| Formula | Symmetry | Functional | Split-off energy Δso [eV] | Spin-splitting energy ΔE (VB) [meV] | Coefficient α of the SOC-induced valence-band spin splitting [eV Å] | Conduction-band spin splitting [meV] | CB spin-splitting coefficient α [eV Å] |
|---|---|---|---|---|---|---|---|
| tetragonal La2Hf2O5S2 | I4/mmm | r2SCAN + SOC | 0.17 | 0.00 | 0.00 | 0.00 | 0.00 |